vdW-DF3-opt2 run on tetragonal trizinc diphosphide finished: cell parameter a = 8.069 Å, unit-cell parameter c = 11.352 Å [measured: a = 8.12 Å (tP40)]
HSE run on HfSe1.5S1.5 [P21/m], random alloy finished: calculated band gap including spin-orbit coupling = 1.53 eV, calculated Eg (direct) = 1.69 eV, calculated bowing constant of the band gap = 0.30 eV
r2SCAN+rVV10 with HSE06 band edges run on RuIn3 (001) on an YN (100) substrate finished: Ev(RuIn3) - Ev(YN) = 0.906 eV, Ec(RuIn3) - Ec(YN) = 0.400 eV
r²SCAN run on Cu2F8Sr [I-4, No. 82] finished: shear modulus G = 9.8 GPa, elastic modulus (E) = 26.8 GPa, Poisson's ratio = 0.38, calculated density = 4.27 g/cm³, B = 35.3 GPa, universal anisotropy factor AU = 0.48
r²SCAN run on In3Ir2PtY3 [P-62m, No. 189] finished: interband part of Im ε(ω) at a photon energy of 0.5 eV = 53, interband part of Im ε(ω) at a photon energy of 0.75 eV = 48, interband part of Im ε(ω) at a photon energy of 1 eV = 34, interband part of Im ε(ω) at a photon energy of 1.25 eV = 29, interband part of Im ε(ω) at a photon energy of 1.5 eV = 22, interband part of Im ε(ω) at a photon energy of 2 eV = 11
r²SCAN run on Ca4InO5 [I4/m, No. 87] finished: worst-axis ρ0λ = 797 ×10⁻¹⁶ Ω m²
r²SCAN run on InO9Ta3 [P21/m, No. 11] finished: shear modulus G = 60.8 GPa, elastic modulus (E) = 157 GPa, Poisson's ratio = 0.29, calculated density = 8.49 g/cm³, B = 122 GPa, universal anisotropy factor AU = 4.9
HSE run on CaF6Sn2 [P-1, No. 2], In_Sn defect, Wyckoff site 2i, x = 0.49, y = 0.24, z = 0.13 (remark: further charges may be stable) finished: (+1/−1) level relative to the valence band maximum = 1.81 eV, (+1/−1) level's depth below the conduction band minimum = 2.49 eV
r²SCAN run on As5Ca2Ni6 [I4/mmm, No. 139] finished: reflectivity (450 nm) = 42 %, reflectivity (550 nm) = 47 %, reflectivity (633 nm) = 48 %, reflectivity (650 nm) = 49 %
r2SCAN+rVV10 run on Ba2Bi5K3O15 [R-3m, No. 166] finished: minimum plasma frequency over polarization directions = 3.43 eV, second-highest principal plasma energy divided by the highest = 1, planar-surface αs = 61 %, visible light transmission (VLT) at 200 nm film thickness = 9 %, −ε1/ε2 at 555 nm = 0.00, reflectance (555 nm) = 10 %
r2SCAN+rVV10 run on Al2CdSe2Te2 [P1, No. 1] finished: Cd 4d orbital occupancy per atom = 10, occupied Cd 4d band center relative to the valence band maximum = -8.11 eV, Al 3p orbital occupancy per atom = 1.8, Te 5s orbital occupancy per atom = 1.7, occupied Te 5s band center relative to the valence band maximum = -10.53 eV, Te 5p orbital occupancy per atom = 4.6
r2SCAN+rVV10 run on C13H19ClO3 [P21, No. 4] finished: electron effective mass along a = 17 m0
r²SCAN run on Cu3Ni [Pm-3m, No. 221] finished: high-energy cut-off of the phonon spectrum = 35 meV
r²SCAN run on GaIrSc2 [P4/mmm, No. 123] finished: unscreened intraband plasma energy = 4.26 eV, minimum unscreened ħω_p over polarizations = 4.19 eV, lowest plasmon excitation energy = 14.27 eV, −ε1/ε2 at 633 nm = 0.09, solar absorptance αs (opaque) = 44 %, luminous transmittance of a 10 nm thick film = 24 %
DD-RSH-CAM run on Se8Sn2Zr3 [C2/m, No. 12], Va_Se defect, Wyckoff site 4i, x = 0.38, y = 0, z = 0.56 (remark: further charges may be stable) finished: (+2/+1) level relative to the valence band maximum = 0.85 eV, (+2/+1) level's depth below the conduction band minimum = 0.00 eV, (+1/0) level relative to the valence band maximum = 0.85 eV, (+1/0) level's depth below the conduction band minimum = 0.00 eV
HSE06 + spin-orbit coupling run on sodium metagermanate [Cmc21, No. 36], p-type conduction finished: thermoelectric power at 900 K and a carrier density of 1e+18 cm⁻³ = 853 uV/K, thermoelectric power at 900 K and a carrier density of 1e+19 cm⁻³ = 655 uV/K, thermoelectric power at 900 K and a carrier density of 1e+20 cm⁻³ = 456 uV/K, thermoelectric power at 900 K and a carrier density of 1e+21 cm⁻³ = 258 uV/K